{"formula": "chalcopyrite CdSiSb2", "case": "Pm_Cd center, in the growth that favours it most", "xc": "r²SCAN+rVV10 with HSE06 band edges", "remark": "further charges may be stable", "formation energy for EF in the middle of the band gap [eV]": 2.38}
{"formula": "tetragonal Na2UF8", "sg": "I4/mmm", "case": "V_Na center", "xc": "HSE06", "ε(0/+) − Ev [eV]": 0.78, "donor ionization energy (0/+) [eV]": 3.88, "acceptor ionization energy (-/0) [eV]": 1.40, "Ec − ε(-/0) [eV]": 3.27}
{"formula": "tetragonal Cu2GaBS4", "sg": "I-4", "xc": "r2SCAN", "Pugh ratio (K/G)": 2.02, "compressional wave velocity [km s⁻¹]": 6.26, "shear-wave speed cs [km s⁻¹]": 3.42, "average elastic wave velocity vm [km s⁻¹]": 3.82, "Debye temperature TD [K]": 449, "κph,min [W/m-K]": 1.1}
{"formula": "tetragonal YFeCd5", "sg": "P4/mmm", "case": "on the lattice of YFeIn5", "xc": "MACE-MPA-0 (machine-learned potential)", "bulk modulus [GPa]": 48}
{"formula": "orthorhombic V2Zn2Ga", "sg": "Cmcm", "xc": "r2SCAN", "shortest V–V bond length [Å]": 2.53, "shortest Zn–Zn bond length [Å]": 2.53, "minimum V–Ga interatomic distance [Å]": 2.63}
{"formula": "rhombohedral Sc4Hf3NbN8", "sg": "R-3m", "xc": "r2SCAN", "absorption cross section per unit volume of a small sphere in water from 400 to 700 nm [μm²/μm³]": 45, "absorption cross section per unit volume of a small sphere in water from 700 to 1350 nm [μm²/μm³]": 3.5}
{"formula": "tetragonal TiTaCoAl5", "sg": "P4/mmm", "xc": "HSE06", "remark": "not the ground state", "elastic stiffness coefficient c13 [GPa]": 67.36, "elastic stiffness coefficient c33 [GPa]": 228.4, "elastic stiffness coefficient c44 [GPa]": 101.0, "largest local spin magnetic moment μ_spin [Bohr magnetons]": 2.415, "VRH Poisson's ratio": 0.218, "polycrystalline longitudinal sound velocity [km s⁻¹]": 6.542}
{"formula": "tetragonal MgSb2", "sg": "I4122", "case": "temperature: 300", "xc": "r²SCAN+rVV10", "r2SCAN Boltzmann-transport lattice thermal conductivity κl along the best-conducting direction at 300 K [W/m-K]": 4.22, "average LTC at 300 K excluding isotope scattering, from r2SCAN Boltzmann transport calculations [W/m-K]": 3.48, "four-phonon scattering rate of heat-carrying phonons normalized to their total rate at 300 K (Boltzmann equation, r2SCAN functional) [%]": 11.5, "κ-weighted median phonon MFP (r2SCAN, BTE, 300 K) [nm]": 50.9, "lattice thermal conductivity along the a axis at 300 K from the Boltzmann transport equation with r2SCAN [W/m-K]": 3.05, "lattice contribution to the thermal conductivity along b at 300 K (Boltzmann transport, r2SCAN meta-GGA) [W/m-K]": 3.05}
{"formula": "La4IrSn", "sg": "C2/c", "xc": "r2SCAN", "average Bader volume of La [Å³]": 27.8, "average Bader volume of Ir [Å³]": 37.3, "average Bader volume of Sn [Å³]": 43.6}
{"formula": "trigonal Ca2MnBr6", "sg": "P-31m", "xc": "r²SCAN+U+rVV10", "density-of-states mass of conduction electrons [m_e]": 6.8, "CB effective density of states at 300 K [cm⁻³]": 4.4e+20, "energy separation to the next conduction band of the same spin [eV]": 0.03, "effective hole mass [m_e]": 22, "effective hole mass for density of states calculations [m_e]": 19, "effective density of states for holes at T = 300 K [cm⁻³]": 2.1e+21}
{"formula": "rhombohedral Ba3In4O9", "sg": "R-3", "xc": "r2SCAN", "remark": "without LO-TO splitting", "top zone-centre optical mode [cm-1]": 684}
{"formula": "Ag8CrSn3Te4S8", "sg": "Fmm2", "xc": "r²SCAN+rVV10", "bulk modulus [GPa]": 53}